- monoclinic Ag5Ba2LaS6 [C2/m, #12]: r²SCAN isochoric heat capacity (50 K) 151 J/(mol K), isochoric heat capacity (100 K) 249 J/(mol K), isochoric heat capacity (200 K) 315 J/(mol K), isochoric heat capacity (298 K) 333 J/(mol K), isochoric heat capacity (600 K) 344 J/(mol K), isochoric heat capacity (1000 K) 347 J/(mol K)
- hexagonal AlPtTi [P63/mmc, #194], -1.2% [11-20] uniaxial strain: PBEsol+DMFT electronic heat capacity coefficient γ 5.727 mJ/(mol K²)
- cubic C2Co6GaMg [Fm-3m, #225]: r²SCAN energy above hull 100 meV/atom, cohesive energy 4.78 eV/atom, states at Fermi level 0.34 per eV per atom, unenhanced Sommerfeld coefficient 7.9 mJ/(mol K²), density 7.44 g/cm³
- CuBi (Cu → Zn substitution at 6 of 12 Cu sites): r²SCAN (remark: it fails the test of stability) volume change on forming from the elements -6.62 %, heat of formation 0.1013 eV/atom, energy above competing phases 0.16 eV/atom
- MgZrCo4 [F-43m]: PBEsol+DMFT electronic heat capacity coefficient γ 33.738 mJ/(mol K²)
- monoclinic AuCuNi2Te8 [C2/m, #12]: PBEsol+DMFT electronic heat capacity coefficient γ 17.65 mJ/(mol K²)
- rhombohedral Mg16Sr2Zn [R3m, #160]: r²SCAN energy above hull 27 meV/atom, cohesive energy 1.75 eV/atom, states at Fermi level 0.45 per eV per atom, unenhanced Sommerfeld coefficient 19.9 mJ/(mol K²), density 2.18 g/cm³
- AlVO4 [Cmcm]: r²SCAN mean linear thermal expansion coefficient at 300 K 4.929 10⁻⁶/K, mean Grüneisen parameter at 300 K 0.667, heat capacity at constant pressure at 300 K 101.28 J/(mol K), entropy at 298.15 K 81.30 J/(mol K)
- cubic Ga2NSc6 [Fm-3m, #225]: GGA-PBEsol lowest optical phonon at the zone centre (negative if imaginary) 84.41 cm⁻¹, mean linear thermal expansion coefficient at 300 K 11.05 10⁻⁶/K, mean Grüneisen parameter at 300 K 1.353, heat capacity at constant pressure at 300 K 210.33 J/(mol K), entropy at 298.15 K 264.42 J/(mol K)
- rhombohedral CTi4 [R-3m, #166]: PET-MAD, harmonic, at constant volume, on a structure that the potential relaxed and DFT didn't harmonic heat capacity at 298 K by a learned potential 102.5 J/(mol K)
- cubic RhRuSnY [F-43m, #216]: r²SCAN energy above hull 76 meV/atom, cohesive energy 5.42 eV/atom, states at Fermi level 0.11 per eV per atom, unenhanced Sommerfeld coefficient 1.00 mJ/(mol K²), density 9.62 g/cm³, formation energy with spin-orbit coupling -0.634 eV/atom
- tetragonal HfNi4P2 [P42/mnm, #136]: PBEsol+DMFT at 600 K with a fixed double counting magnetic ions' share of the states at the poorer edge of the gap by DMFT, taken as 0 if there is no gap or a wide band sets it 0.00 %, electronic heat capacity coefficient by DMFT 18.41 mJ/(mol K²)
- tetragonal GaHfZr2 [P4/mmm, #123]: r²SCAN energy above hull 83 meV/atom, cohesive energy 5.46 eV/atom, states at Fermi level 0.70 per eV per atom, unenhanced Sommerfeld coefficient 6.56 mJ/(mol K²), density 8.82 g/cm³, formation energy with spin-orbit coupling -0.314 eV/atom
- monoclinic AsSb3Sc6Se2 [C2/m, #12]: r²SCAN energy above hull 25 meV/atom, cohesive energy 4.75 eV/atom, states at Fermi level 0.36 per eV per atom, unenhanced Sommerfeld coefficient 10.1 mJ/(mol K²), density 5.25 g/cm³, formation energy with spin-orbit coupling -1.436 eV/atom
- MnGeO [Pmn21]: r²SCAN energy above hull 272 meV/atom, cohesive energy 4.32 eV/atom, states at Fermi level 0.18 per eV per atom, unenhanced Sommerfeld coefficient 1.26 mJ/(mol K²), density 5.81 g/cm³
- orthorhombic BLaNi2Pt [Imma, #74]: r²SCAN energy above hull 43 meV/atom, cohesive energy 5.69 eV/atom, states at Fermi level 0.51 per eV per atom, unenhanced Sommerfeld coefficient 6.05 mJ/(mol K²), density 9.80 g/cm³, formation energy with spin-orbit coupling -0.666 eV/atom
- monoclinic MnNa2ScSe4 [P2/m, #10]: r²SCAN energy above hull 17 meV/atom, cohesive energy 3.85 eV/atom, states at Fermi level 0.19 per eV per atom, unenhanced Sommerfeld coefficient 3.68 mJ/(mol K²), density 4.31 g/cm³
- BaPd6In6 [Immm]: r²SCAN energy above hull 74 meV/atom, cohesive energy 3.71 eV/atom, states at Fermi level 0.47 per eV per atom, unenhanced Sommerfeld coefficient 14.6 mJ/(mol K²), density 9.43 g/cm³
- monoclinic MgO5SiTi [Cc, #9]: r²SCAN isochoric heat capacity (50 K) 12.8 J/(mol K), isochoric heat capacity (100 K) 46.4 J/(mol K), isochoric heat capacity (200 K) 103.2 J/(mol K), isochoric heat capacity (298 K) 136.0 J/(mol K), isochoric heat capacity (600 K) 177.6 J/(mol K), isochoric heat capacity (1000 K) 190.4 J/(mol K)
- monoclinic CN2O3Sc6 [C2/m, #12]: r²SCAN energy above hull 0.0 meV/atom, cohesive energy 6.74 eV/atom, states at Fermi level 0.22 per eV per atom, unenhanced Sommerfeld coefficient 6.1 mJ/(mol K²), density 4.34 g/cm³
- rhombohedral Fe3RhSi4 [R3, #146]: PBEsol+DMFT electronic heat capacity coefficient γ 32.584 mJ/(mol K²)
- BaAs2Sb [C2/m]: r²SCAN lowest optical phonon at the zone centre (negative if imaginary) 20.98 cm⁻¹, mean linear thermal expansion coefficient at 300 K 15.00 10⁻⁶/K, mean Grüneisen parameter at 300 K 1.201, heat capacity at constant pressure at 300 K 98.12 J/(mol K), entropy at 298.15 K 176.88 J/(mol K)
- monoclinic Fe2MgMn2O16P4 [Pm, #6]: r2SCAN+U energy above hull 72 meV/atom, states at Fermi level 0.21 per eV per atom, unenhanced Sommerfeld coefficient 12.8 mJ/(mol K²), density 3.52 g/cm³
- hexagonal As2Hf6V [P-62m, #189]: r²SCAN energy above hull 78 meV/atom, cohesive energy 5.96 eV/atom, states at Fermi level 0.67 per eV per atom, unenhanced Sommerfeld coefficient 14.31 mJ/(mol K²), density 12.22 g/cm³, formation energy with spin-orbit coupling -0.564 eV/atom
- MgHg2 [I4/mmm]: r²SCAN vibrational entropy (50 K) 39.3 J/(mol K), vibrational entropy (100 K) 77.7 J/(mol K), vibrational entropy (200 K) 125.1 J/(mol K), vibrational entropy (298 K) 153.9 J/(mol K), vibrational entropy (600 K) 205.5 J/(mol K), vibrational entropy (1000 K) 243.6 J/(mol K)
- orthorhombic Nb2C (niobium subcarbide) [Pnma, #62]: r²SCAN isochoric heat capacity (50 K) 7.2 J/(mol K), isochoric heat capacity (100 K) 26.4 J/(mol K), isochoric heat capacity (200 K) 48.0 J/(mol K), isochoric heat capacity (298 K) 58.5 J/(mol K), isochoric heat capacity (600 K) 69.9 J/(mol K), isochoric heat capacity (1000 K) 72.9 J/(mol K) [observed: Nb2C (phase not stated): heat capacity = 14.48 cal/(mol K) (298 K)]
- orthorhombic ordered Hf0.5Ti0.5Al [Cmmm, #65]: PBEsol+DMFT electronic heat capacity coefficient γ 4.546 mJ/(mol K²)
- rhombohedral CHf2N [R-3m, #166]: PBEsol, harmonic, at constant volume harmonic heat capacity at 298 K by PBEsol 76.8 J/(mol K)
- monoclinic Ba3Rh4Zn2 [C2/m, #12]: r²SCAN energy above hull 9 meV/atom, cohesive energy 3.76 eV/atom, states at Fermi level 0.34 per eV per atom, unenhanced Sommerfeld coefficient 7.11 mJ/(mol K²), density 7.37 g/cm³
- orthorhombic B4FePt3 [Pmm2, #25]: PBEsol+DMFT electronic heat capacity coefficient γ 12.808 mJ/(mol K²)
- tetragonal NiSi2Zr [P4mm, #99]: PBEsol+DMFT electronic heat capacity coefficient γ 3.924 mJ/(mol K²)
- tetragonal CoLa2SrY [P4/mmm, #123]: r²SCAN energy above hull 101 meV/atom, cohesive energy 3.65 eV/atom, states at Fermi level 0.91 per eV per atom, unenhanced Sommerfeld coefficient 10.70 mJ/(mol K²), density 4.96 g/cm³